Compound, Space group, System, Method, Remark, Result
Ag15Al8RhB8Se32, P-4, -, r2SCANh, -, magnetization M 0.00 Bohr magnetons per atom
tetragonal Y₄Rh₂Pd, I-42d, -, r2SCAN meta-GGA, -, "plasma frequency 2.25 eV; rms band velocity at the Fermi level 3.76 ×10⁵ m/s; ρλ 39.0 ×10⁻¹⁶ Ω m²; smallest intraband plasma frequency 2.16 eV; ωp,max 2.29 eV; ρλ product along the best axis 37.6 ×10⁻¹⁶ Ω m²"
rhombohedral Th₂TcAuSnTe, R3m, -, HSE06 hybrid DFT, -, computed Eg 0.47 eV
rhombohedral Na₃Y₃NpSe₈, R-3m, 237Np Mössbauer effect, r2SCAN+rVV10, -, "δIS (Np, rel. to NpAl₂) -2 mm/s"
cubic perovskite rubidium trifluorozincate, Pm-3m, -, r2SCAN meta-GGA, -, energy above the convex hull 0.0 meV atom⁻¹; cohesive energy Ec 3.79 eV atom⁻¹; mass density 4.98 g cm⁻³
tetragonal Au₄In, I4/m, -, GGA-PBEsol, -, min. optical phonon freq. at Γ (imag. as negative) 57.47 cm-1
orthorhombic ordered Ba₀.₅Sr₀.₅Cu₂, Immm, -, r2SCAN meta-GGA, -, abs(CQ) for Sr 26.6 MHz; highest pure quadrupole resonance frequency of strontium 4.43 MHz; Cu-site Vzz 4.79 ×10²¹ V/m²; EFG asymmetry parameter η at the Cu site 0.01; abs(CQ) for Cu 25.5 MHz; highest pure quadrupole resonance frequency of copper 12.7 MHz
rhombohedral BiInSe₃, R3m, "indium on the bismuth site, under the most favorable growth conditions for the defect", r2SCAN+rVV10 with HSE06 band edges, further charges may be stable, formation energy (EF = Eg/2) 0.03 eV